DFT-r2SCAN gives Sc3Ag2Sn [Cmmm] a Re(ε) at 633 nm of 0.87 and an imaginary part of the dielectric constant at a wavelength of 633 nm of 13.
DFT-r2SCAN gives tetragonal Ru5Al4Ge [P4/mmm, #123] an ε2^inter(3 eV) of 12 and an ε2^inter(5 eV) of 6.4.
DFT-r2SCAN predicts that tetragonal CaLa2Ni2 [P4/mbm, #127] has a number of electrons in occupied 5d states per La atom of 2.5, an occupied La 5d band center relative to the Fermi level of -1.73 eV, a number of electrons in occupied 4f states per La atom of 0.2, an occupied La 4f band center relative to the Fermi level of -1.39 eV, a number of electrons in occupied 3d states per Ni atom of 8.9 and an occupied Ni 3d band center relative to the Fermi level of -1.67 eV.
DFT-r2SCAN predicts that HfCoRhZn [F-43m] has an atomic volume of 14.4 Å³ per atom.
DFT-HSE06 predicts that tetragonal Na2H4InO4Cl [P4/nmm, #129] has a theoretical band gap of 5.21 eV.
DFT-r2SCAN gives tetragonal ZrCoPd2 [P42/mmc, #131] a ΔHf of -0.47 eV per atom.
DFT-r2SCAN predicts that tetragonal BaCoRhAs2 [I-4m2, #119] has a worst-axis resistivity scaling figure of merit ρ0 × λ of 37.7 ×10⁻¹⁶ Ω m².
DFT-r2SCAN predicts that Ag2GeSiS4 [Pmn21] has a shear modulus G of 15.3 GPa, a Young's modulus (Y) of 41.4 GPa, a Poisson's ratio of 0.35, a mass density of 4.24 g/cc, a bulk modulus of 45.4 GPa and an elastic anisotropy (universal index) of 2.0.